Calculated properties

## cubic LaAlO₃ (space group Pm3̄m)
PW91 results
volume of the unit cell (Z = 1): 55.51 Å³

## tetragonal SiS₂
PBEsol+D3(BJ) results
volume of the unit cell (12 atoms): 241.4 Å³

## C1 Hf4 N4 V1 (space group R3m)
GGA-PBEsol results
volume of the unit cell (hexagonal axes): 328.6 Å³
number of atoms in the cell: 30

## Fe1 Nb1 O6 Ra2 (space group Fm3̄m)
r²SCAN results
volume of the unit cell (40 atoms): 556.4 Å³
volume per atom: 13.91 Å³

## Al2 C2 Ca1 (space group P3̄m1)
GGA-PBEsol results
volume of the unit cell: 64.27 Å³
number of formula units Z: 1

## Ni1 O1 (space group Cmcm)
GGA-PBEsol results
volume of the unit cell (Z = 4): 70.68 Å³

## InAl4P2Sb3 (space group R3m)
PET-OMat-S (machine-learned potential) results
volume of the unit cell (hexagonal axes): 819.2 Å³
number of atoms in the cell: 30

## Cl5 Cs1 Sn2 (space group I4/mcm)
GGA-PBE results
volume of the unit cell (32 atoms): 1054 Å³
volume per atom: 32.93 Å³

## ordered Si₀.₈₇₅Ge₀.₁₂₅ (space group P4̄3m)
r²SCAN results
volume of the unit cell (8 atoms): 164.2 Å³
volume per atom: 20.52 Å³

## Ge2 Mg1 O5 (space group C2/c)
MACE-MPA-0 (machine-learned potential) results
volume of the unit cell: 372.1 Å³
number of atoms in the cell: 32

## Ba3Mg3Sb2AsH3 (space group R3)
GGA-PBEsol results
volume of the unit cell (hexagonal axes): 845.2 Å³
number of atoms in the cell: 36

## Al1 As4 Ga4 P1 (space group R3m)
GGA-PBEsol results
volume of the unit cell (hexagonal axes, 30 atoms): 665.8 Å³

## RuIrSi4 (space group R-3m)
GGA-PBE results
volume of the unit cell (hexagonal axes): 278.1 Å³
number of formula units Z: 3

## C1 Cr3 P1 (space group Cmcm)
GGA-PBE results
volume of the unit cell: 211.4 Å³
number of formula units Z: 4

## Al3 Nb2 (space group P4/m)
r²SCAN-L results
volume of the unit cell (10 atoms): 162.7 Å³

## Ba1 Cu2 In1 Sn1 (space group I4̄m2)
GGA-PBEsol results
volume of the unit cell (10 atoms): 227.7 Å³

## Na4 Sb2 Zn1 (space group R3̄m)
PET-MAD-S 1.6+D3(BJ) (machine-learned potential) results
volume of the unit cell (hexagonal axes, 21 atoms): 647.2 Å³

## Cs2 S3 Te1 Zn3 (space group Cm)
r²SCAN+rVV10 results
volume of the unit cell (36 atoms): 985.0 Å³
volume per atom: 27.36 Å³

## ordered BiSb₁.₅P₁.₅ (space group P4/mmm)
r²SCAN+rVV10 results
volume of the unit cell (8 atoms): 202.5 Å³

## defect chalcopyrite ZnGa₂Se₄ (space group I4̄)
GGA-PBE results
volume of the unit cell: 351.8 Å³
number of formula units Z: 2

## Cu1 Fr1 O1 (space group Cmcm)
r²SCAN+D4 results
volume of the unit cell (Z = 4): 319.2 Å³

## F3 Si1 (space group Fm3̄m)
PET-MAD-S 1.6 (machine-learned potential) results
volume of the unit cell (32 atoms): 447.0 Å³

## Zn4Bi2S (space group P4/mmm)
DFT-LDA results
volume of the unit cell (7 atoms): 162.4 Å³

## Ba1 Ge3 Pt1 (space group Fmm2)
MACE-MPA-0 (machine-learned potential) results
volume of the unit cell: 444.6 Å³
number of formula units Z: 4